Calculated properties

With PBEsol, we obtain for the (110) surface of Au3Ag2 (P4/m) (9.0 Å film) (remark: doubtful) a density of states within about 0.2 eV of the Fermi level of 0.330 states/eV per atom.
With vdW-DF2, we obtain for FeHf3Mn2 (P4/mmm, no. 123) a density of states within about 0.2 eV of the Fermi level of 0.928 states/eV per atom, a spin polarisation near the Fermi level of -39.05 % and a largest spin moment on one atom of 0.528 μB.
Calculations on VRuPt2 (P4/mmm) with r2SCAN (remark: doubtful) yield a density of states within about 0.2 eV of the Fermi level of 0.726 states/eV per atom, a mean Fermi velocity of 4.629 10⁵ m/s, a spin polarisation near the Fermi level of 29.79 % and a largest spin moment on one atom of 1.200 μB.
With AM05, we obtain for ordered Sn1.5Si1.5Pb (P3m1, no. 156) (in the Sn3Ge2Si3 lattice) a density of states within about 0.2 eV of the Fermi level of 0.139 states/eV per atom.
With r2SCAN+D3(BJ), we obtain for NbS3Se3Sn2 (P3m1, no. 156) (pressurized to 2 GPa) a density of states within about 0.2 eV of the Fermi level of 0.269 states/eV per atom.
Calculations on the (110) surface of Cr4VW3 (P4/mmm, no. 123) (d_slab = 10.5 Å) with r2SCAN+rVV10 yield a density of states within about 0.2 eV of the Fermi level of 0.799 states/eV per atom.
Calculations on VW (R-3m, no. 166) with r2SCAN yield a density of states within about 0.2 eV of the Fermi level of 0.988 states/eV per atom, a mean Fermi velocity of 5.040 10⁵ m/s and an energy relative to the Cmmm structure of 387.4 meV/atom.
With LDA, we obtain for ordered Cd0.5Zn0.5Te (Amm2, no. 38) a density of states within about 0.2 eV of the Fermi level of 0.294 states/eV per atom and a mean Fermi velocity of 5.650 10⁵ m/s.
Calculations on Co2CuSn2 (Pmma, no. 51) (-0.8% (100) biaxial strain) with TASK yield a density of states within about 0.2 eV of the Fermi level of 0.417 states/eV per atom, a spin polarisation near the Fermi level of -8.34 % and a largest spin moment on one atom of 1.114 μB.
With AM05, we obtain for CoCuNiSn2 (P3m1, no. 156) (in the CoNiCuAl2 lattice) a density of states within about 0.2 eV of the Fermi level of 0.434 states/eV per atom.
Calculations on Au6CdBi (Pmm2) with AM05 yield a density of states within about 0.2 eV of the Fermi level of 0.236 states/eV per atom.
With revTPSS, we obtain for CoMoSi (P4/nmm, no. 129) a density of states within about 0.2 eV of the Fermi level of 0.586 states/eV per atom.
Calculations on AgIrSi2Zn4 (P-6m2, no. 187) (in the IrRhZn4Si2 lattice) with HSE06 yield a density of states within about 0.2 eV of the Fermi level of 0.180 states/eV per atom.
With r2SCAN, we obtain for CoCu8 (I4/mmm, no. 139) a density of states within about 0.2 eV of the Fermi level of 0.328 states/eV per atom, a spin polarisation near the Fermi level of -9.98 % and a largest spin moment on one atom of 1.812 μB.
Calculations on FeMg4STe4 (I-4, no. 82) with AM05 yield a density of states within about 0.2 eV of the Fermi level of 0.524 states/eV per atom, a spin polarisation near the Fermi level of -100 % and a largest spin moment on one atom of 3.227 μB.
Calculations on FeCo2Ni (P2/m) with PBEsol yield a density of states within about 0.2 eV of the Fermi level of 0.881 states/eV per atom, a mean Fermi velocity of 2.946 10⁵ m/s, a spin polarisation near the Fermi level of -59.05 % and a largest spin moment on one atom of 2.527 μB.